InAl4Sb5 [I-4], carriers: electrons by full matrix elements in PBEsol, on HSE06's bands -> μe from full e–ph matrix elements 350 cm2/V·s
B3 MgTe by full matrix elements in PBEsol, on HSE06's bands -> μe from full e–ph matrix elements 150 cm2/V·s, hole mobility calculated with full matrix elements 38 cm2/V·s
chalcopyrite MgSnAs2 [I-42d] by full matrix elements in PBEsol, on HSE06's bands -> μe from full e–ph matrix elements 3700 cm2/V·s